DFT results

According to PBEsol, HfAg2 (space group P6/mmm) has a C13 of 67.45 GPa, a C33 of 232.8 GPa, a C44 of 31.35 GPa, a Drude plasma energy ħω_p averaged over directions of 5.262 eV, a free-carrier plasma energy in the ab plane of 4.771 eV and a c-axis Drude plasma frequency of 6.126 eV.
At the r²SCAN level, SrMn2GaGe (space group I4mm) shows a K0 of 59 GPa.